Calculated properties

Task: estimate the HSE06 result for a Sc_Hf-V_O pair in monoclinic HfO2 (space group P21/c).
Answer: M_tot (q = +2) 1 μB, M_tot (q = +1) 0 μB, M_tot (q = 0) 1 μB, M_tot (q = -1) 0 μB and M_tot (q = -2) 1 μB

Task: estimate the HSE06 result for an As_Si-V_Si pair in 4H-SiC (remark: As_Si–v_Si can rearrange into a lower defect; another spin is within 0.1 eV).
Answer: M_tot (q = -1) 2 μB

Q: What does HSE06 give for an O_N center in β-Si3N4 (space group P63/m) (remark: the host may rearrange around O_N(-1))?
A: The M_tot (q = -1) is 0 μB.

Q: What does HSE06 give for C on Al's site next to a vacancy of Al in α-Al2O3 (space group R-3c) (remark: another spin is within 0.1 eV)?
A: The M_tot (q = +3) is 5 μB, the M_tot (q = +2) is 4 μB, the M_tot (q = +1) is 1 μB and the M_tot (q = 0) is 2 μB.

Task: estimate the HSE06 result for a Sn_Ga-V_Ga pair in zinc-blende GaAs (space group F-43m) (remark: Sn_Ga–v_Ga can rearrange into a lower defect).
Answer: M_tot (q = 0) 2 μB, M_tot (q = -1) 1 μB and M_tot (q = -2) 0 μB

Q: What does HSE06 give for an Al_Mg-B_Mg pair in rock-salt MgO (remark: Al_Mg–B_Mg can rearrange into a lower defect)?
A: The M_tot (q = +2) is 0 μB and the M_tot (q = +1) is 1 μB.

Task: estimate the HSE06 result for an O_i-O_i pair in ordered Hf0.5Zr0.5O2 (space group Pc) (atomically ordered alloy).
Answer: M_tot (q = +2) 0 μB and M_tot (q = 0) 0 μB

Q: What does HSE06 give for a Ga_Si-V_Si pair in diamond cubic Si (space group Fd-3m)?
A: The M_tot (q = +1) is 0 μB, the M_tot (q = 0) is 1 μB and the M_tot (q = -1) is 2 μB.

Q: What does HSE06 give for a S_N-Si_Ga pair in hexagonal GaN?
A: The M_tot (q = +2) is 0 μB.

Q: What does HSE06 give for Hf on Si's site next to Zr on Si's site in α-quartz SiO2 (space group P3221)?
A: The M_tot (q = +1) is 1 μB, the M_tot (q = 0) is 0 μB and the M_tot (q = -1) is 1 μB.

Task: estimate the HSE06 result for a Ga_Al-H_i pair in wurtzite AlN (space group P63mc).
Answer: M_tot (q = +1) 0 μB and M_tot (q = -1) 0 μB

Q: What does HSE06 give for a F_O-V_Si pair in sinoite (Si2N2O)?
A: The M_tot (q = -1) is 2 μB and the M_tot (q = -2) is 1 μB.

Q: What does HSE06 give for a B_Si-Sb_Si pair in zinc-blende Si0.5Ge0.5 (space group F-43m) (atomically ordered alloy)?
A: The M_tot (q = 0) is 0 μB.

Q: What does HSE06 give for Te on Sb's site next to Te on Sb's site in zinc-blende GaSb (space group F-43m)?
A: The M_tot (q = +2) is 0 μB.

Task: estimate the HSE06 result for a Na_Sn-V_Sn pair in α-SnO (space group P4/nmm).
Answer: M_tot (q = -3) 0 μB